Calculated properties

[r2SCAN] intermetallic Rh4IrPt3 (C2/m): dNN(Ir–Pt) = 2.70 Å, dNN(Rh–Pt) = 2.70 Å, dNN(Rh–Ir) = 2.72 Å
[r2SCAN+rVV10] ThTl2Po3 (C2/m): dNN(Th–Po) = 3.20 Å, dNN(Tl–Po) = 3.39 Å
[r2SCAN+U] strontium gadolinium cobalt oxide (SrGd2Co2O7) (P2_1): dNN(Co–O) = 1.85 Å, dNN(Gd–O) = 2.22 Å, dNN(Sr–O) = 2.58 Å
[r2SCAN+rVV10] sodium thallium niobium bromide (Na2TlNbBr8) (P-1): dNN(Nb–Br) = 2.51 Å, dNN(Na–Br) = 2.81 Å, dNN(Tl–Br) = 3.15 Å
[r2SCAN] intermetallic Sc4PtCu2Zn (R-3m): dNN(Sc–Cu) = 2.77 Å, dNN(Sc–Pt) = 2.79 Å, dNN(Sc–Zn) = 2.85 Å
[r2SCAN+rVV10] C9H22ClNO6 (P-1): dNN(H–O) = 0.97 Å, dNN(H–N) = 1.04 Å, dNN(C–H) = 1.09 Å, dNN(H–Cl) = 2.05 Å
[r2SCAN+rVV10] Ba(C2H2O4)(C2O4)·2H2O (C2/c): dNN(H–O) = 0.97 Å, dNN(C–O) = 1.22 Å, dNN(Ba–O) = 2.80 Å
[r2SCAN] Sc6C2AsSe3 (C2/m): dNN(Sc–C) = 2.30 Å, dNN(Sc–As) = 2.62 Å, dNN(Sc–Se) = 2.65 Å
[r2SCAN+rVV10] thallium manganese tin telluride (Tl3MnSn2Te6) (C2/m): dNN(Mn–Te) = 2.87 Å, dNN(Sn–Te) = 3.04 Å, dNN(Tl–Te) = 3.28 Å
[r2SCAN] BaLaMgSbO6 (F-43m): dNN(Sb–O) = 1.97 Å, dNN(Mg–O) = 2.05 Å, dNN(Ba–O) = 2.84 Å, dNN(La–O) = 2.84 Å
[r2SCAN+rVV10] C4H3BrN2O (P21/c): dNN(H–N) = 1.05 Å, dNN(C–H) = 1.09 Å, dNN(C–O) = 1.23 Å, dNN(C–N) = 1.32 Å, closest C–C contact distance = 1.37 Å, dNN(C–Br) = 1.88 Å
[r2SCAN] yttrium actinium neptunium oxide (YAcNpO6) (P-31c): dNN(Np–O) = 2.07 Å, dNN(Y–O) = 2.26 Å, dNN(Ac–O) = 2.56 Å
[r2SCAN] cerium mercury fluoride (CeHg2F8) (I-42m): dNN(Ce–F) = 2.17 Å, dNN(Hg–F) = 2.22 Å
[r2SCAN] Ta2Ru2SbAs (Pm): dNN(Ta–Ru) = 2.54 Å, dNN(Ru–As) = 2.57 Å, dNN(Ru–Sb) = 2.63 Å
[r2SCAN] SrPd2Sn2 (C2/m): dNN(Pd–Sn) = 2.66 Å, dNN(Sr–Pd) = 3.29 Å
[r2SCAN+rVV10] C5H4BaN2O5 (P-1): dNN(Ba–O) = 2.70 Å
[r2SCAN+rVV10] calcium tin telluride (CaSn4Te5) (I4/mmm): dNN(Sn–Te) = 3.16 Å, dNN(Ca–Te) = 3.17 Å
[r2SCAN] ordered IrGa0.5Al1.5 (Pmc2_1): dNN(Ir–Al) = 2.50 Å, dNN(Ir–Ga) = 2.64 Å
[r2SCAN+rVV10] cesium hafnium sulfide (Cs2HfS3) (Cmcm): dNN(Hf–S) = 2.34 Å, dNN(Cs–S) = 3.49 Å
[r2SCAN+rVV10] sodium praseodymium terbium telluride (Na3PrTb2Te6) (C2/m): dNN(Tb–Te) = 3.10 Å, dNN(Na–Te) = 3.17 Å, dNN(Pr–Te) = 3.18 Å
[r2SCAN] intermetallic Ti6Fe5Ru (Immm): dNN(Ti–Fe) = 2.52 Å, dNN(Ti–Ru) = 2.58 Å
[r2SCAN+U] calcium manganese fluoride (CaMnF5) (C2/c): dNN(Mn–F) = 1.82 Å, dNN(Ca–F) = 2.23 Å
[r2SCAN] intermetallic In4GaSn2 (R-3m): dNN(In–Ga) = 2.93 Å, dNN(In–Sn) = 3.01 Å
[r2SCAN] Sr2Rh4Sn3As (P-4m2): dNN(Rh–As) = 2.57 Å, dNN(Rh–Sn) = 2.57 Å, dNN(Sr–Sn) = 3.42 Å